At the HSE06+D3 level, triclinic C₂H₈ClNOGe in No. 2 (at 1.5 GPa) shows a longest distance from H to its first shell of neighbours of 1.509 Å and a change in volume of -12.94 %.